First-principles data

Hg₂STe [#166] was studied in DFT-PBEsol, where its volume of the conventional unit cell (hexagonal axes) equals 284.9 Å³ and its number of atoms in the cell equals 12.

Within DFT-HSE06, RbZn₄P₂Bi [#166] is found to have a volume of the conventional unit cell (hexagonal axes, 24 atoms) of 572.3 Å³ and a volume per atom of 23.84 Å³.

Within DFT-HSE06, rhombohedral potassium niobate is found to have a volume of the conventional unit cell (hexagonal axes, Z = 3) of 194.5 Å³ and a volume per atom of 12.97 Å³.

Within GFN1-xTB (tight binding), Ga₃AlN₄ [#8] is found to have a volume of the conventional unit cell of 204.8 Å³ and a number of formula units Z of 2.

ScHfOs2 [Fm-3m] was studied in DFT-r2SCAN, where its volume of the conventional unit cell equals 267.0 Å³, its number of formula units Z equals 4 and its volume per atom equals 16.69 Å³.

WB₆ [#166] was studied in DFT-r2SCAN, where its volume of the conventional unit cell (hexagonal axes, Z = 12) equals 667.0 Å³.

LuAuPd₄ [#216] was studied in PET-OMat-S (machine-learned potential), where its volume of the conventional unit cell (Z = 4) equals 418.0 Å³.

RbBiO₃ [#221] was studied in PW91, where its volume of the conventional unit cell equals 82.01 Å³, its number of formula units Z equals 1 and its volume per atom equals 16.40 Å³.

Within DFT-PBEsol, bcc titanium is found to have a volume of the conventional unit cell of 32.89 Å³ and a number of atoms in the cell of 2.

lanthanum copper oxysulfide [#129] was studied in revPBE, where its volume of the conventional unit cell (8 atoms) equals 140.2 Å³.

InSbSe₃ [#71] was studied in DFT-PBE, where its volume of the conventional unit cell equals 521.3 Å³ and its number of formula units Z equals 4.

Within BEEF-vdW, TaMoRhPt [#47] is found to have a volume of the conventional unit cell of 62.86 Å³, a number of atoms in the cell of 4 and a volume per atom of 15.71 Å³.

Within DFT-r2SCAN, behierite (tantalum borate) is found to have a volume of the conventional unit cell of 212.2 Å³ and a number of formula units Z of 4.

Sc₄TiO₄Se₄ [#12] was studied in DFT-PBEsol, where its volume of the conventional unit cell (26 atoms) equals 417.6 Å³.

RuV₂O₆ [#7] was studied in r2SCAN+U, where its volume of the conventional unit cell equals 180.9 Å³ and its number of formula units Z equals 2.

SnGeSe₂ [#26] was studied in DFT (LDA), where its volume of the conventional unit cell (8 atoms) equals 189.9 Å³.